First-principles data

## MgScSe2 (space group P4/mmm)
r2SCAN results
volume of the conventional unit cell: 82.29 Å³
number of atoms in the cell: 4

## Ge3S2Se (space group P-3m1)
PBEsol results
volume of the conventional unit cell: 119.0 Å³
number of atoms in the cell: 6

## Cu3Au-type HfIr3
HISS results
volume of the conventional unit cell (Z = 1): 60.20 Å³

## Ga2Sn2S5 (space group Pna2_1)
rVV10 results
volume of the conventional unit cell: 879.1 Å³
number of formula units Z: 4

## TlMo3Se3 (space group P6_3/m)
PBEsol results
volume of the conventional unit cell (14 atoms): 306.3 Å³

## In4GeS3 (space group I4/mmm)
r2SCAN results
volume of the conventional unit cell: 354.2 Å³
number of formula units Z: 2
volume per atom: 22.14 Å³

## Cd3Zn3S2Te4 (space group Pm)
Stillinger-Weber (force field) results
volume of the conventional unit cell: 334.9 Å³
number of formula units Z: 1

## Ge-III
PET-OMat-S (machine-learned potential) results
volume of the conventional unit cell (12 atoms): 260.0 Å³

## Hf5Zn (space group Cmmm)
PET-OMat-S (machine-learned potential) results
volume of the conventional unit cell (12 atoms): 251.5 Å³
volume per atom: 20.96 Å³

## Zr4FeRh3 (space group P4/mmm)
r2SCAN results
volume of the conventional unit cell: 139.3 Å³
number of formula units Z: 1

## LiSbO3 (space group R3c)
r2SCAN results
volume of the conventional unit cell (hexagonal axes, 30 atoms): 306.9 Å³

## Ca2CuSe3 (space group P2_1/c)
r2SCAN results
volume of the conventional unit cell (24 atoms): 565.2 Å³
volume per atom: 23.55 Å³

## Cd3Zn2Se2Te3 (space group Imm2)
PET-OMat-S (machine-learned potential) results
volume of the conventional unit cell (20 atoms): 617.2 Å³

## Ga5AlP6 (space group C222)
HSE06 results
volume of the conventional unit cell: 490.3 Å³
number of atoms in the cell: 24
volume per atom: 20.43 Å³

## Sc2PbC MAX phase
r²SCAN+rVV10 results
volume of the conventional unit cell (Z = 2): 148.6 Å³

## KBa2O6I (space group Fm-3m)
HSE06 results
volume of the conventional unit cell: 644.2 Å³
number of formula units Z: 4
volume per atom: 16.10 Å³